According to HSE, hexagonal perovskite Ba3NiIr2O9 has a largest principal hole effective mass of 12 m_0, a m_dh* of 5.5 m_0 and an effective density of states in the valence band at 300 K of 3.2e+20 cm^-3.
According to HSE, tetragonal spinel copper manganite has a largest principal hole effective mass of 2.0 m_0, a m_dh* of 0.75 m_0 and an effective density of states in the valence band at 300 K of 1.6e+19 cm^-3.
According to HSE, FeWN2 [No. 194] has a largest principal hole effective mass of 7.4 m_0.